manganese chromate (MnCrO₄) (Cmmm)
functional: r2SCAN+U
total spin moment per formula unit: 5.00 μB

NiHAsO4·H2O (Cmc21)
functional: r2SCAN+U
total spin moment: 0.00 μB per formula unit

TlTi2(PO4)3 (R-3c)
functional: r2SCAN+rVV10
magnetic moment: 0.00 μB/formula unit

K₂Pt₃Tl₅ intermetallic (P6/mmm)
functional: r²SCAN
net magnetic moment: 0.00 μB/formula unit